First-principles data

At the DFT (r2SCAN) level, rhombohedral Au2BiAs [R-3m, no. 166] shows a Re(ε) at 633 nm of -24 and a dielectric loss factor ε″ at 633 nm wavelength of 25. According to DFT (r2SCAN), Ba4Bi3MgO12 [Im-3m] has a Re(ε) at 633 nm of 4.7 and a dielectric loss factor ε″ at 633 nm wavelength of 0.53. At the DFT (r2SCAN) level, orthorhombic CrNi2Si3 [Pmc2_1, no. 26] shows a Re(ε) at 633 nm of 9.3 and a dielectric loss factor ε″ at 633 nm wavelength of 17. According to DFT (r2SCAN), orthorhombic Ti3RhN [Cmcm, no. 63] has a Re(ε) at 633 nm of 2.0 and a dielectric loss factor ε″ at 633 nm wavelength of 25. According to DFT (r2SCAN), monoclinic W2Rh3Pt3 [Pm, no. 6] has a Re(ε) at 633 nm of 14 and a dielectric loss factor ε″ at 633 nm wavelength of 38. At the DFT (r2SCAN) level, monoclinic Zr2Pd2Ga3 [C2/m, no. 12] shows a Re(ε) at 633 nm of -0.88 and a dielectric loss factor ε″ at 633 nm wavelength of 19. At the DFT (r2SCAN) level, tetragonal ThPt2Si2 [P4/nmm, no. 129] shows a Re(ε) at 633 nm of 6.0 and a dielectric loss factor ε″ at 633 nm wavelength of 19. At the DFT (r2SCAN) level, cubic Rh3Bi [Pm-3m, no. 221] shows a Re(ε) at 633 nm of 20 and a dielectric loss factor ε″ at 633 nm wavelength of 58.